Compound; Space group; Case; Theory; Remark; Result
Hf4Ni3P8; P-4m2; -; DFT (r2SCAN); -; B_0 162 GPa
Zr₂ON₂; #139; -; r²SCAN + SOC; -; "spin-splitting energy ΔE (VB) 0.00 meV; linear spin-splitting coefficient for holes 0.00 eV Å; conduction band spin-splitting energy 0.00 meV; conduction-band spin-splitting coefficient α 0.00 eV Å"
CaMn₃Cl₈; #166; -; r²SCAN+U+rVV10; -; in-plane (ab) electron effective mass 1.6 m_e
C2/m indium disilicate (010) with a P-3m1 hafnium disulfide (0001) overlayer; -; -; r²SCAN+rVV10; -; "work of separation 0.48 J/m^2; minimum distance across the interface d_min 2.60 Å; interface dipole potential -0.75 eV"
indium(II) telluride; #12; same cell size and shape as InSe; rVV10; -; min. optical phonon freq. at Γ (imag. as negative) 19.74 cm^-1
LiAcNp₂N₄; #63; -; DFT (r2SCAN); -; "number of electrons in occupied 5f states per Np atom 3.8; Np 5f-band center vs. E_F (occupied states) -1.19 eV; number of electrons in occupied 2p states per N atom 3.9; N 2p-band center vs. E_F (occupied states) -3.01 eV"
Cs2LiInBi2; Ibam; -; r²SCAN+rVV10 shifted to the HSE06 gap; -; "calculated onset energy in excess of the band gap E_g 0.35 eV; direct absorption edge (α = 10 μm⁻¹) 1.67 eV; absorption coefficient at 589 nm from direct transitions 22 per μm; ideal solar cell efficiency for a 0.5 μm thick absorber with direct absorption only 19.9 %"
C₇H₄CdN₄O₃; #14; -; r²SCAN+rVV10; -; "ratio of bulk modulus to shear modulus 3.39; longitudinal wave velocity 3.92 km s⁻¹; transverse acoustic velocity 1.80 km s⁻¹; average sound speed v_avg 2.03 km s⁻¹; T_Debye 277 K; minimal lattice thermal conductivity (k_min) 0.88 W m-1 K-1"
zinc blende GeSi; #216; -; hybrid DFT (HSE06); -; calculated minimum direct energy gap 2.55 eV
CsCa(N₃)₃·H₂O; #2; Cl on the O site (Cl_O), μ_i fixed by the host's decomposition phases; r²SCAN with HSE06 band edges; -; defect formation energy at mid-gap 2.26 eV
Mn3Al; Pm-3m; (110) surface; DFT (r2SCAN); -; surface energy 1.9 J/m^2
Cu₂C₂N₃H₂Cl₂; #74; -; DFT (r2SCAN); -; "imaginary part of the dielectric constant due to interband transitions at 3 eV 0.56; imaginary part of the dielectric constant due to interband transitions at 5 eV 2.5"
gallium sesquioxide; #60; biaxial ε_∥ = -0.5%, (010) plane; MACE-MPA-0 (machine-learned potential); -; min. optical phonon freq. at Γ (imag. as negative) 131.8 cm^-1
InAl₅As₄Sb₂; #156; -; DFT (r2SCAN); -; B_0 64 GPa
NiSnTeO₆; #163; -; r²SCAN+U; -; electron effective mass m* 0.27 m_e
BaScSi; P4/nmm; Al substituting for Si, 1 in 8; PET-OMat-S (machine-learned potential); -; substitutional energy 1.0 eV
La₃AuCu₂; #123; -; DFT (r2SCAN); -; formation energy -0.4 eV per atom
ZrTiTe₄; #10; Na on the Zr site (Na_Zr), substitution level 1/4; r²SCAN+rVV10; -; density of states within about 0.4 eV of the Fermi energy 0.371 states/eV per atom
TbNi₂Ge₂; #139; -; DFT (r2SCAN); -; "C11 220 GPa; C12 68.1 GPa; C13 100 GPa; C33 199 GPa; C44 58.4 GPa; C66 42.2 GPa"
Pt₃AgB; #187; -; DFT (r2SCAN); -; g(E_F) 0.31 per eV per atom
AgGaSn; #8; -; DFT (r2SCAN); -; "real part ε_1 of the complex permittivity for 633 nm light -28; dielectric loss factor ε″ at 633 nm wavelength 27"
Y₄SnAsS₂; #74; -; DFT (r2SCAN); -; ρλ along the worst axis 26.9 ×10⁻¹⁶ Ω m²
RbBiS₂; #166; -; r²SCAN+rVV10; -; B_0 44 GPa
BaIrV₂O₈; #147; -; DFT (r2SCAN); -; magnetization M 0.0 μB/atom
C6H6Cl2KNO3S; P21/c; -; hybrid DFT (HSE06); -; calculated band gap E_g 4.4 eV
C₁₀H₂₀CaN₂O₈S₂; #2; -; r²SCAN+rVV10 and r²SCAN; -; "electron Fröhlich coupling constant 7.23; hole Fröhlich coupling constant 9.81; effective longitudinal optical phonon frequency 41 meV"
Tm₂Fe₁₇C₃; #166; -; DFT (r2SCAN); -; "ρ 8.11 g/cm³; E_hull (compound itself excluded from the hull) 50 meV atom⁻¹; DOS(E_F) 0.52 per eV per atom"
SrAg₂Sn₂; #139; -; DFT (r2SCAN); -; "unscreened intraband plasma energy 5.42 eV; minimum unscreened ħω_p over polarizations 4.83 eV; lowest plasmon energy 11.63 eV; solar absorptance α_s (opaque) 46 %; T_lum (film thickness 10 nm) 36 %; spectral width of the hyperbolic regime 0.00 eV"
Pb₄MnSe₂Te₃; #107; -; DFT (r2SCAN); not the ground state; "ρ 7.607 g/cm³; avg. NN distance r_NN 2.978 Å; lattice parameter a 4.457 Å; unit-cell parameter c 31.31 Å; avg. NN distance at the Mn site (6 neighbors) 3.045 Å"
In₄Ga₂P₅As; #156; uniaxially strained by +4.5% along [1-100], zero transverse strain; r²SCANh; -; calculated band gap E_g 0.7 eV
cubic germanium(II) selenide; -; p-type carriers; r²SCAN + SOC; The undoped crystal's own electrons and holes change the coefficient by 10 μV/K or more up to 10¹⁸ per cm³ at 300 K, up to 10¹⁹ at 600 K and up to 10¹⁹ at 900 K, and the second set's often at heavier doping and lower temperature too. Those values hang on the gap, and on giving electrons and holes the same relaxation time. r2SCAN usually makes a gap too narrow. HSE06 gives these bands a gap of 0.14 eV; "Seebeck coefficient S at T = 600 K and doping concentration 1e+18 cm⁻³ 54 μV K⁻¹; Seebeck coefficient S at T = 600 K and doping concentration 1e+19 cm⁻³ 116 μV K⁻¹; Seebeck coefficient S at T = 600 K and doping concentration 1e+20 cm⁻³ 98 μV K⁻¹"
Na₃UGe₂Te₆; #12; -; r²SCAN+rVV10; -; "energy above the ground-state hull 47 meV atom⁻¹; atomisation energy per atom 3.41 eV per atom; ρ 5.64 g/cm³; ΔE_f with SOC -0.706 eV per atom"